First-principles data

* Ac3Al4Si6 (actinium aluminum silicide) in P-3m1, trigonal: r2SCAN meta-GGA number of electrons in occupied 3p states per Si atom 3.0, occupied Si 3p band center relative to the Fermi level -3.41 eV